Simulation summary

Crystal & Symmetry & Functional & Result \\
\hline
Ca2Au6In & P-3m1 & DFT (r2SCAN) & cell volume (9 atoms) 193.7 Å³; volume per atom 21.52 Å³ \\
Sr4Zn & I4/mmm & PET-OMAD-S (machine-learned potential) & cell volume (10 atoms) 418.2 Å³; volume per atom 41.82 Å³ \\